With r2SCAN, we obtain for IrSbTe in P213 (remark: signs depend on the cell's orientation) a second-harmonic coefficient (d14) of -33.3 pm/V.

With r2SCAN, we obtain for Ga3SiCN3 in Pm, #6 (remark: signs depend on the cell's orientation) a second-harmonic coefficient (d11) of 4.80 pm/V, a second-harmonic coefficient (d12) of -4.43 pm/V, a second-harmonic coefficient (d13) of -3.60 pm/V, a second-harmonic coefficient (d32) of 2.98 pm/V, a second-harmonic coefficient (d31) of -0.22 pm/V and a second-harmonic coefficient (d33) of 0.06 pm/V.

Calculations on BaBe(PO4)F in Cc, #9 with r2SCAN (remark: signs depend on the cell's orientation) yield a second-harmonic coefficient (d12) of 1.19 pm/V, a second-harmonic coefficient (d33) of 1.03 pm/V, a second-harmonic coefficient (d13) of -0.85 pm/V, a second-harmonic coefficient (d32) of -0.63 pm/V, a second-harmonic coefficient (d31) of -0.53 pm/V and a second-harmonic coefficient (d11) of 0.17 pm/V.

With r2SCAN, we obtain for In7S10 in R32 (remark: signs depend on the cell's orientation) a second-harmonic coefficient (d11) of 4.50 pm/V.

With r2SCAN, we obtain for LaYO2Te in I4mm (remark: signs depend on the cell's orientation) a second-harmonic coefficient (d33) of -2.77 pm/V and a second-harmonic coefficient (d31) of 2.03 pm/V.

With r2SCAN, we obtain for chalcopyrite BeSiAs2 in I-42d (remark: signs depend on the cell's orientation) a second-harmonic coefficient (d14) of 27.3 pm/V.

Calculations on BaGa2O(BO3)2 in R32, #155 with r2SCAN (remark: signs depend on the cell's orientation) yield a second-harmonic coefficient (d11) of 2.00 pm/V.

With r2SCAN, we obtain for ordered In0.5Ga0.5PS4 in P222, #16 (remark: signs depend on the cell's orientation) a second-harmonic coefficient (d14) of 2.84 pm/V.

With r2SCAN, we obtain for ordered Hf0.75Ti0.25O2 in I-42m, #121 (remark: signs depend on the cell's orientation) a second-harmonic coefficient (d14) of -1.43 pm/V.

Calculations on LiZnPO4·H2O in Pna21 with r2SCAN (remark: signs depend on the cell's orientation) yield a second-harmonic coefficient (d33) of 0.97 pm/V, a second-harmonic coefficient (d31) of -0.43 pm/V and a second-harmonic coefficient (d32) of -0.19 pm/V.

With r2SCAN, we obtain for AgZn2GaS4 in I-42m, #121 (remark: signs depend on the cell's orientation) a second-harmonic coefficient (d14) of -12.5 pm/V.

With r2SCAN, we obtain for ZnAlPS in R3m, #160 (remark: signs depend on the cell's orientation) a second-harmonic coefficient (d33) of 13.9 pm/V, a second-harmonic coefficient (d22) of -10.7 pm/V and a second-harmonic coefficient (d31) of -9.09 pm/V.

Calculations on Cu3P11 in Cm, #8 with r2SCAN (remark: signs depend on the cell's orientation) yield a second-harmonic coefficient (d12) of -48.8 pm/V, a second-harmonic coefficient (d32) of 32.9 pm/V, a second-harmonic coefficient (d33) of 27.8 pm/V, a second-harmonic coefficient (d11) of 23.3 pm/V, a second-harmonic coefficient (d13) of -10.3 pm/V and a second-harmonic coefficient (d31) of 2.86 pm/V.

Calculations on Ag3(PF6)F2 in C222 with r2SCAN (remark: signs depend on the cell's orientation) yield a second-harmonic coefficient (d14) of 0.23 pm/V.

With r2SCAN, we obtain for NaCaBe2(BO3)2F in Cc (remark: signs depend on the cell's orientation) a second-harmonic coefficient (d11) of 0.37 pm/V, a second-harmonic coefficient (d32) of 0.26 pm/V, a second-harmonic coefficient (d31) of -0.25 pm/V, a second-harmonic coefficient (d13) of 0.21 pm/V, a second-harmonic coefficient (d12) of 0.15 pm/V and a second-harmonic coefficient (d33) of -0.03 pm/V.

With r2SCAN, we obtain for cheremnykhite (Pb3Zn3V2TeO14) (remark: signs depend on the cell's orientation) a second-harmonic coefficient (d11) of -5.80 pm/V.